Computed values

r²SCAN run on FeMn3Y2Ge4 [P-4m2] finished: density of states at the Fermi level = 0.48 per eV per atom
r²SCAN run on Cu5Ge2S7 [Cc] finished: formation energy = -0.42 eV atom⁻¹
r²SCAN run on scheelite-type strontium molybdate(VI) [I41/a], T/K = 600 finished: median free path of the heat carriers = 7.2 nm, median v_g of heat-carrying phonons = 2.5 km/s, κ-weighted median phonon relaxation time = 2.7 ps
r²SCAN with HSE06 band edges run on α-NaFeO2-type HfSrN2, C incorporated on the N sublattice, growth conditions giving the lowest defect formation energy (remark: further charges may be stable) finished: defect formation energy at mid-gap = 2.11 eV